Simulation summary

Within DFT-r2SCAN, cubic SrMn3Ir4O12 [Im-3] (remark: another spin order may be lower) is found to have a magnetic moment of 11.0 μB/formula unit. Within DFT-PBE, orthorhombic MoCr2Sn6 [C222] (remark: not the ground state; doubtful) is found to have a magnetic moment of 5.11 μB/formula unit. triclinic Lu17Al6ZrO36 [P1] was studied in DFT-r2SCAN (remark: the magnetic order is undecided), where its magnetic moment equals 1.00 μB/formula unit. Within r²SCAN+U, PbMn24Si7O32F16 [Cm] is found to have a magnetic moment of 0.00 μB/formula unit. CdI2-type PtO2 was studied in r²SCAN+rVV10, where its magnetic moment equals 0.00 μB/formula unit. Within DFT-r2SCAN, orthorhombic YPd5Tl [Cmmm] is found to have a magnetic moment of 0.00 μB/formula unit. Within r²SCAN+rVV10, Rb2AsCl5 [I4mm] is found to have a magnetic moment of 0.00 μB/formula unit. rhombohedral Fe4Ni [R-3m] was studied in r²SCAN+rVV10, where its magnetic moment equals 11.99 μB/formula unit. Within DFT-r2SCAN, ScFeRhSi2 [I-4m2] is found to have a magnetic moment of 0.00 μB/formula unit. Within DFT (LDA), Hf6Cd4Tl2N3 [C2/m] is found to have a magnetic moment of 0.00 μB/formula unit. monoclinic NaLi2Br3 [Cc] was studied in DFT-r2SCAN, where its magnetic moment equals 0.00 μB/formula unit. tetragonal Sn2MoO4 [P4/nmm] was studied in r²SCAN+rVV10, where its magnetic moment equals 0.00 μB/formula unit. Within DFT-r2SCAN, trigonal Na2Al2O(BO3)2 [P-31c] is found to have a magnetic moment of 0.00 μB/formula unit. tetragonal Rb2MnSnO4 [I-4] was studied in r²SCAN+U, where its magnetic moment equals 0.00 μB/formula unit. monoclinic KVMoO6 [Cm] was studied in r²SCAN+rVV10, where its magnetic moment equals 0.00 μB/formula unit. Within DFT-PBEsol, TaZrTi2O8 [P422] (remark: another spin order may be lower) is found to have a magnetic moment of 1.00 μB/formula unit. rhombohedral YSi3 [R-3m] was studied in r²SCAN+rVV10, where its magnetic moment equals 0.00 μB/formula unit. Within DFT-r2SCAN, monoclinic KNaCoFe2O5 [P2_1] is found to have a magnetic moment of 0.00 μB/formula unit. Within r²SCAN+rVV10, AlPS4 [P-42c] is found to have a magnetic moment of 0.00 μB/formula unit. hexagonal SrZnOS [P6_3mc] was studied in r²SCAN+rVV10, where its magnetic moment equals 0.00 μB/formula unit. tetragonal Zr4NbC5 [I4/mmm] was studied in DFT-r2SCAN, where its magnetic moment equals 0.00 μB/formula unit. AlB2-type ThSi2 was studied in DFT-r2SCAN, where its magnetic moment equals 0.00 μB/formula unit. monoclinic SrLaGaZrO6 [P2_1] was studied in HSEsol, where its magnetic moment equals 0.00 μB/formula unit. Within r²SCAN+rVV10, LiSi2N3 [Cmc21] is found to have a magnetic moment of 0.00 μB/formula unit. MnGeO3 [Pbca] was studied in PBE0 (remark: in its own antiferromagnetic order), where its magnetic moment equals 0.00 μB/formula unit. Within HSEsol, cubic Mo4InSe8 [F-43m] is found to have a magnetic moment of 1.00 μB/formula unit. Within r²SCAN+rVV10, orthorhombic Lu2HfSnS6 [Pmc2_1] is found to have a magnetic moment of 0.00 μB/formula unit. Within DFT-r2SCAN, monoclinic ZnMo2O5 [Cm] (remark: the magnetic order is undecided) is found to have a magnetic moment of 0.25 μB/formula unit. trigonal Re2Se3Te [P3m1] was studied in rSCAN (remark: another spin order may be lower), where its magnetic moment equals 0.53 μB/formula unit. trigonal Mn2Rh3Ge [P-3m1] was studied in DFT-HSE06, where its magnetic moment equals 9.45 μB/formula unit. orthorhombic AlTaO4 [Cmmm] was studied in DFT-r2SCAN, where its magnetic moment equals 0.00 μB/formula unit. W2ReB6 [Cmcm] was studied in DFT-r2SCAN, where its magnetic moment equals 0.00 μB/formula unit.